Simulation summary

TaTeO$_{5}$ in P1, no. 1; r2SCAN; non-polar reference's energy above the crystal: 74.2 meV/atom